Gd2IrPb (space group No. 123), 155Gd Mössbauer spectrum by r²SCAN → isomer shift against a source in SmPd3 (Gd) 0.23 mm/s, quadrupole coupling (Gd) -1.03 mm/s, field gradient Vzz (Gd) -2.35 ×10²¹ V/m², field gradient's asymmetry (Gd) 0.00
GdNHBr (space group No. 186), 155Gd Mössbauer spectrum by r2SCAN+rVV10 → isomer shift against a source in SmPd3 (Gd) 0.47 mm/s, quadrupole coupling (Gd) 14.64 mm/s, field gradient Vzz (Gd) 33.3 ×10²¹ V/m², field gradient's asymmetry (Gd) 0.00
Gd2Ir2Be (space group No. 71), 155Gd Mössbauer spectrum by r²SCAN → isomer shift against a source in SmPd3 (Gd) 0.09 mm/s, quadrupole coupling (Gd) -6.11 mm/s, field gradient Vzz (Gd) -13.9 ×10²¹ V/m², field gradient's asymmetry (Gd) 0.47
GdRhI (space group P-3m1), 155Gd Mössbauer spectrum by r2SCAN+rVV10 → isomer shift against a source in SmPd3 (Gd) 0.37 mm/s, quadrupole coupling (Gd) -2.89 mm/s, field gradient Vzz (Gd) -6.57 ×10²¹ V/m², field gradient's asymmetry (Gd) 0.01
GdRe4Si2 (space group No. 58), 155Gd Mössbauer spectrum by r²SCAN → isomer shift against a source in SmPd3 (Gd) 0.50 mm/s, quadrupole coupling (Gd) -2.19 mm/s, field gradient Vzz (Gd) -4.97 ×10²¹ V/m², field gradient's asymmetry (Gd) 0.96